| Compound | Space group | Method | Result |
|---|---|---|---|
| Na2MoO4 | Fd-3m | hybrid DFT (HSE06) | volume of the conventional unit cell 758.8 Å³; number of formula units Z 8 |
| cubic calcium hexaboride | Pm-3m, No. 221 | MS2 | volume of the conventional unit cell (Z = 1) 70.42 Å³ |
| BaFeNiP2 | I-4m2 | DFT (r2SCAN) | volume of the conventional unit cell 186.5 Å³; number of formula units Z 2; volume per atom 18.65 Å³ |
| face-centered cubic ruthenium | - | DFT (PBE) | volume of the conventional unit cell (4 atoms) 55.28 Å³ |
| monoclinic tellurium tetrachloride | C2/c, No. 15 | PET-OMat (a learned potential that was trained on PBE), at its own relaxed structure and not DFT's | volume of the conventional unit cell (80 atoms) 3051 Å³; volume per atom 38.14 Å³ |
| tetragonal SnZnO2 | P4mm, No. 99 | PBE+D3(BJ) | volume of the conventional unit cell 188.8 Å³; number of atoms in the cell 12 |
| Cd3Zn2SeS3Te | Cm | DFT (r2SCAN) | volume of the conventional unit cell 502.5 Å³; number of formula units Z 2 |
| Zn4Ga | C2/m | hybrid DFT (HSE06) | volume of the conventional unit cell 158.1 Å³; number of atoms in the cell 10; volume per atom 15.81 Å³ |
| Sr3Zn3Al2 | Cmcm | DFT (r2SCAN) | volume of the conventional unit cell (Z = 4) 831.7 Å³ |
| monoclinic YZrF7 | P21, No. 4 | DFT (r2SCAN) | volume of the conventional unit cell 278.6 Å³; number of formula units Z 2; volume per atom 15.48 Å³ |
| monoclinic Pd3AuZn8 | C2/m, No. 12 | DFT (r2SCAN) | volume of the conventional unit cell (Z = 2) 341.8 Å³; volume per atom 14.24 Å³ |
| hexagonal Hf3IrC2 | P63/mmc, No. 194 | DFT (r2SCAN) | volume of the conventional unit cell (Z = 2) 172.3 Å³ |
| Ba5SrS6 | C2/m | hybrid DFT (HSE06) | volume of the conventional unit cell (24 atoms) 767.8 Å³ |
| rhombohedral Sc2InAlO6 | R3, No. 146 | MACE-MPA-0 (machine-learned potential) | volume of the conventional unit cell (hexagonal axes) 341.0 Å³; number of atoms in the cell 30; volume per atom 11.37 Å³ |
| monoclinic CdZn3Te4 | Pm, No. 6 | r2SCAN+D3(BJ) | volume of the conventional unit cell 236.9 Å³; number of atoms in the cell 8 |
| tetragonal SrLa2Fe2O7 | I4mm, No. 107 | r2SCAN+U | volume of the conventional unit cell 311.0 Å³; number of atoms in the cell 24 |